{"compound": "K2Al2Sb2O7", "space_group": "P-3m1, #164", "method": "r²SCAN+rVV10", "shear modulus [GPa]": 28, "Young's modulus [GPa]": 72}
{"compound": "MgTiB4", "space_group": "Immm", "method": "r2SCAN", "energy of formation [eV per atom]": -0.6}
{"compound": "Pd2Be5B", "space_group": "R3m", "method": "r2SCAN", "density [g/cm³]": 5.84, "cohesive energy [eV/atom]": 4.22, "states at Fermi level [per eV per atom]": 0.23}
{"compound": "ordered Ga0.5Al0.25In0.25As0.5Sb0.5", "space_group": "Pm, #6", "system": "1/1 superlattice", "method": "PBEsol", "density [g/cm³]": 5.196, "mean distance to the nearest neighbour [Å]": 2.522, "lattice constant a [Å]": 7.334, "lattice constant b [Å]": 4.242, "lattice constant c [Å]": 7.344, "β of the conventional cell [°]": 109.4}